Computed values

Pd5Ag2 [R-3m]
functional: r²SCAN
E_form: 0.03 eV/atom

PbSiS2Se2 [C2]
functional: r²SCAN
E_form: -0.39 eV/atom